First-principles data

Calculations on Cu₃GeSi₂O₉ (space group P2₁/m) with r²SCAN+U yield a cell volume V (Z = 2) of 353.1 Å³.

Calculations on CuAlO₂ (space group P3m1) with SevenNet-0 (machine-learned potential) yield a cell volume V (4 atoms) of 45.18 Å³.

With GGA-PBE, we obtain for zircon-type GdVO₄ a cell volume V of 338.0 Å³ and a number of formula units Z of 4.

Calculations on Na₂SrSiO₄ (space group I4̄2m) with r²SCAN yield a cell volume V of 209.0 Å³ and a number of atoms in the cell of 16.